Computed values

Within r2SCAN+rVV10, RbCr5Te8 in C2/m, #12 is found to have a Cr spin moment magnitude (with SOC) of 3.21 μ_B, a Te spin moment magnitude (with SOC) of 0.17 μ_B and a spin contribution to the total magnetic moment with SOC of 15.18 μB per formula unit. CrSbPoO6 in P-31c was studied in r2SCAN+U, where its Cr spin moment magnitude (with SOC) equals 2.42 μ_B.